compound	space group	functional	average imaginary part of the interband relative permittivity (800–2500 nm)
SrCuGaGe₂	I-4m2	r2SCAN	27
Y₃IrSn	Cmcm	r2SCAN	28
Pd₄Cu₃Zn₂	P-3m1	r2SCAN	19
ScNi₃Ge₂	P6/mmm	r2SCAN	27
Ti₄CuZnC₂	P-6m2	r2SCAN	41
PtAu2	I4/mmm	r2SCAN	21
Rh₆Zn₅Sn	Cmmm	r2SCAN	15
Pd8Au2As	P4/mmm	r2SCAN	48
ZrIrSn	P-62m	r2SCAN	14
HfTiCu₃	P4/nmm	r2SCAN	31
CsGa₇	R-3m	r2SCAN	22
La₂MgCu₃Ge₄	P-4m2	r2SCAN	28